First-principles data

HfTa [I4₁/amd] by MACE-MPA-0 (machine-learned potential) (remark: doubtful: it relaxed to a cell whose proportions differ from the given one's by over 8%) → volume of the unit cell (16 atoms) 322.5 Å³
rock-salt YbSe [Fm-3m] by SevenNet-0 (machine-learned potential) → volume of the unit cell (Z = 4) 207.2 Å³, volume per atom 25.89 Å³
Co₂Al₂Ge [P-4c2] by r2SCAN+rVV10 → volume of the unit cell (Z = 4) 258.6 Å³, volume per atom 12.93 Å³
Pt₆PbAl [P4/mmm] by PET-OMat-S (machine-learned potential) → volume of the unit cell (Z = 1) 130.8 Å³, volume per atom 16.35 Å³
CaZnAs [C2/m] by GGA-PBEsol → volume of the unit cell 264.5 Å³, number of formula units Z 4, volume per atom 22.04 Å³
cubic LaTiO₃ by r²SCAN → volume of the unit cell 60.85 Å³, number of formula units Z 1
Cs₂LiGaI₆ [P4/mmm] by PET-MAD-S 1.6 (machine-learned potential) → volume of the unit cell 399.3 Å³, number of atoms in the cell 10
BiScO3 [R3c] by r²SCAN → volume of the unit cell (hexagonal axes, Z = 6) 413.7 Å³, volume per atom 13.79 Å³